Computed values

| Crystal | Symmetry | Functional | Result |
|---|---|---|---|
| wolframite-type scandium tantalate | P2/c, No. 13 | PBEsol | volume of the conventional unit cell (12 atoms) 139.2 Å³ |
| tetragonal YAgAu | P4/nmm, No. 129 | r2SCAN | volume of the conventional unit cell (6 atoms) 127.0 Å³ |
| triclinic GaC3N5 | P1, No. 1 | r²SCAN+rVV10 | volume of the conventional unit cell 985.7 Å³; number of atoms in the cell 72 |
| ScYAl2N4 | Pm | MACE-MPA-0 (machine-learned potential) | volume of the conventional unit cell 105.0 Å³; number of formula units Z 1; volume per atom 13.12 Å³ |
| orthorhombic ScZnGaAl | Pmmm, No. 47 | SevenNet-l3i5 (machine-learned potential) | volume of the conventional unit cell 67.83 Å³; number of atoms in the cell 4; volume per atom 16.96 Å³ |
| monoclinic chromium gallium carbide (Cr2GaC) | C2/m, No. 12 | PBEsol | volume of the conventional unit cell 87.68 Å³; number of atoms in the cell 8; volume per atom 10.96 Å³ |
| tetragonal Re5Al3 | P4/nmm, No. 129 | r2SCAN | volume of the conventional unit cell (16 atoms) 226.6 Å³ |
| Ag2Al2SeS3 | C2 | r2SCAN | volume of the conventional unit cell 351.2 Å³; number of atoms in the cell 16 |
| rhombohedral InGaV2O6 | R3, No. 146 | r²SCAN+U | volume of the conventional unit cell (hexagonal axes) 319.8 Å³; number of formula units Z 3 |
| Fe3Ni2 | P4/mmm | r²SCAN+rVV10 | volume of the conventional unit cell (Z = 2) 112.0 Å³; volume per atom 11.20 Å³ |
| Co4Sb3AsS4 | P1 | HSE06 | volume of the conventional unit cell (12 atoms) 191.0 Å³ |
| ScRhCd4 | F-43m | PET-OMAD-S (machine-learned potential) | volume of the conventional unit cell 451.2 Å³; number of formula units Z 4 |